Computed values

With PBEsol+DMFT at 600 K with a fixed double counting, we obtain for Co3Pt in Pm-3m (double counting: fixed, bands: pbesol, kelvin: 600) a relative DMFT spectral weight of the magnetic ions at the poorer gap edge (taken as 0 for no gap or a gap set by a wide band) of 0.00 % and a mean persistent Co moment (DMFT) of 1.02 μB.
With PBEsol+DMFT at 600 K with J = 0.1 eV and a fixed double counting, we obtain for Ni2Pd3 in C2/c (j: 0.1, double counting: fixed, bands: pbesol, kelvin: 600) a relative DMFT spectral weight of the magnetic ions at the poorer gap edge (taken as 0 for no gap or a gap set by a wide band) of 0.00 %.
With r2SCAN+DMFT at 600 K with a fixed double counting, we obtain for ZrNb2C3 in Immm a relative DMFT spectral weight of the magnetic ions at the poorer gap edge (taken as 0 for no gap or a gap set by a wide band) of 0.00 %.
Calculations on Al2VO5 in Pnnm (double counting: following, bands: pbesol, kelvin: 600) with PBEsol+DMFT at 600 K yield a relative DMFT spectral weight of the magnetic ions at the poorer gap edge (taken as 0 for no gap or a gap set by a wide band) of 82 %.
With PBEsol+DMFT at 600 K with a fixed double counting, we obtain for full-Heusler Co2CrGe (double counting: fixed, bands: pbesol, kelvin: 600) a relative DMFT spectral weight of the magnetic ions at the poorer gap edge (taken as 0 for no gap or a gap set by a wide band) of 0.00 %.
With r2SCAN+DMFT at 600 K, we obtain for YCu2O4 in C2/c a relative DMFT spectral weight of the magnetic ions at the poorer gap edge (taken as 0 for no gap or a gap set by a wide band) of 6 %.
With r2SCAN+DMFT at 600 K with a fixed double counting, we obtain for ThCr2GeC in Cmcm (double counting: fixed, bands: r2scan, kelvin: 600) a relative DMFT spectral weight of the magnetic ions at the poorer gap edge (taken as 0 for no gap or a gap set by a wide band) of 0.00 %.
Calculations on CoPd7Se8 in P-4 (double counting: fixed, bands: pbesol, kelvin: 600) with PBEsol+DMFT at 600 K with a fixed double counting yield a relative DMFT spectral weight of the magnetic ions at the poorer gap edge (taken as 0 for no gap or a gap set by a wide band) of 0.00 %.
With PBEsol+DMFT at 600 K with a fixed double counting, we obtain for Ni3Pd5Ag in I4mm a relative DMFT spectral weight of the magnetic ions at the poorer gap edge (taken as 0 for no gap or a gap set by a wide band) of 0.00 %.
With PBEsol+DMFT at 600 K, we obtain for spinel LiTi2O4 in Fd-3m a relative DMFT spectral weight of the magnetic ions at the poorer gap edge (taken as 0 for no gap or a gap set by a wide band) of 0.00 %.
Calculations on Bi2Ru2O7 pyrochlore with PBEsol+DMFT at 600 K yield a relative DMFT spectral weight of the magnetic ions at the poorer gap edge (taken as 0 for no gap or a gap set by a wide band) of 0.00 %.
Calculations on Ti3Mn4GaH in P4/mmm (double counting: fixed, bands: r2scan, kelvin: 600) with r2SCAN+DMFT at 600 K with a fixed double counting yield a relative DMFT spectral weight of the magnetic ions at the poorer gap edge (taken as 0 for no gap or a gap set by a wide band) of 0.00 %.
Calculations on Co2ZnGe in Fm-3m with r2SCAN+DMFT at 600 K with a fixed double counting yield a relative DMFT spectral weight of the magnetic ions at the poorer gap edge (taken as 0 for no gap or a gap set by a wide band) of 0.00 %.
Calculations on Fe3Ga3Si2 in P-1 (double counting: fixed, bands: pbesol, kelvin: 300) with PBEsol+DMFT at 300 K with a fixed double counting yield a relative DMFT spectral weight of the magnetic ions at the poorer gap edge (taken as 0 for no gap or a gap set by a wide band) of 0.00 %.
With PBEsol+DMFT at 600 K with a fixed double counting, we obtain for Ti15FeC16 in Im-3m (double counting: fixed, bands: pbesol, kelvin: 600) a relative DMFT spectral weight of the magnetic ions at the poorer gap edge (taken as 0 for no gap or a gap set by a wide band) of 0.00 %.
Calculations on Sc2In3Ti6S16 in R3m (double counting: fixed, bands: pbesol, kelvin: 600) with PBEsol+DMFT at 600 K with a fixed double counting yield a relative DMFT spectral weight of the magnetic ions at the poorer gap edge (taken as 0 for no gap or a gap set by a wide band) of 0.00 %.
Calculations on Ti4Fe2AlC5 in P63/mmc (double counting: fixed, bands: r2scan, kelvin: 600) with r2SCAN+DMFT at 600 K with a fixed double counting yield a relative DMFT spectral weight of the magnetic ions at the poorer gap edge (taken as 0 for no gap or a gap set by a wide band) of 0.00 %.
With r2SCAN+DMFT at 600 K, we obtain for SrVO3 in R-3m (double counting: following, bands: r2scan, kelvin: 600) a relative DMFT spectral weight of the magnetic ions at the poorer gap edge (taken as 0 for no gap or a gap set by a wide band) of 0.00 %.
Calculations on ScIr2O6 in P4_2/mnm (double counting: following, bands: pbesol, kelvin: 600) with PBEsol+DMFT at 600 K yield a relative DMFT spectral weight of the magnetic ions at the poorer gap edge (taken as 0 for no gap or a gap set by a wide band) of 0.00 %.
Calculations on CoGaGe in Pnma with PBEsol+DMFT at 600 K with a fixed double counting yield a relative DMFT spectral weight of the magnetic ions at the poorer gap edge (taken as 0 for no gap or a gap set by a wide band) of 0.00 %.
With r2SCAN+DMFT at 600 K with a fixed double counting, we obtain for bcc Fe in Im-3m (double counting: fixed, bands: r2scan, kelvin: 600) a relative DMFT spectral weight of the magnetic ions at the poorer gap edge (taken as 0 for no gap or a gap set by a wide band) of 0.00 %.
With r2SCAN+DMFT at 600 K with a fixed double counting, we obtain for HfTi2Co4Sn2Sb in Imm2 (double counting: fixed, bands: r2scan, kelvin: 600) a relative DMFT spectral weight of the magnetic ions at the poorer gap edge (taken as 0 for no gap or a gap set by a wide band) of 0.00 %.
With r2SCAN+DMFT at 600 K, we obtain for LuVO3 in Pnma a relative DMFT spectral weight of the magnetic ions at the poorer gap edge (taken as 0 for no gap or a gap set by a wide band) of 84 %.
Calculations on TiNbAs in Pnma with PBEsol+DMFT at 600 K with a fixed double counting yield a relative DMFT spectral weight of the magnetic ions at the poorer gap edge (taken as 0 for no gap or a gap set by a wide band) of 0.00 %.